DFT results

Calculations on monoclinic C$_5$HfNb$_2$Ta$_2$ (space group Cm) with PBEsol yield a unit-cell volume (20 atoms) of 223.8 Å³ and a volume per atom of 11.19 Å³. Calculations on tetragonal O$_4$PbTi (space group I4$_1$md) with r2SCAN yield a unit-cell volume of 291.6 Å³ and a number of formula units Z of 4. Calculations on changchengite (BiIrS) with r²SCAN+D3(BJ)+SOC yield a unit-cell volume of 233.3 Å³ and a number of formula units Z of 4. With r²SCAN+rVV10, we obtain for monoclinic Cs$_2$PdSe$_4$ (space group C2/m) a unit-cell volume of 459.8 Å³ and a number of formula units Z of 2. With PBEsol, we obtain for orthorhombic P$_3$SbY$_4$ (space group Cmmm) a unit-cell volume of 377.0 Å³, a number of formula units Z of 2 and a volume per atom of 23.56 Å³. Calculations on Li3Ti2SbO6 (space group C2/m) with MACE-MPA-0 (machine-learned potential) (remark: doubtful: it relaxed to a cell whose proportions differ from the given one's by over 8%) yield a unit-cell volume (Z = 2) of 247.5 Å³. Calculations on tetragonal CdO$_2$Sn (space group P4mm) with PBE+D3(BJ) yield a unit-cell volume of 68.11 Å³, a number of formula units Z of 1 and a volume per atom of 17.03 Å³. With rev-vdW-DF2, we obtain for Po3AsP (space group P2/c) a unit-cell volume of 592.1 Å³ and a number of formula units Z of 4. With HSE06, we obtain for alabandite (manganese monosulfide) a unit-cell volume of 141.0 Å³, a number of atoms in the cell of 8 and a volume per atom of 17.63 Å³. With PBE, we obtain for Al3PN2 (space group I-4m2) a unit-cell volume of 161.0 Å³ and a number of atoms in the cell of 12. With SevenNet-l3i5 (machine-learned potential), we obtain for Y3CuO6 (space group P-1) a unit-cell volume (10 atoms) of 133.0 Å³. With r2SCAN, we obtain for MgAuCu2 (space group I4/mmm) a unit-cell volume of 114.9 Å³ and a number of formula units Z of 2. With MACE-MPA-0 (machine-learned potential), we obtain for In6PNAs2Sb2 (space group P1) a unit-cell volume (Z = 1) of 335.7 Å³. Calculations on ZrOTe (space group F-43m) with r2SCAN yield a unit-cell volume (12 atoms) of 257.7 Å³. With r2SCAN, we obtain for rhombohedral Li$_4$Sb$_2$Te$_5$Ti$_5$ (space group R-3m) a unit-cell volume (hexagonal axes, Z = 3) of 1098 Å³. With SevenNet-l3i5 (machine-learned potential), we obtain for rhombohedral Cl$_3$Li$_2$ (space group R-3c) (remark: doubtful: it relaxed to a cell whose proportions differ from the given one's by over 8%) a unit-cell volume (hexagonal axes, 30 atoms) of 611.9 Å³ and a volume per atom of 20.40 Å³.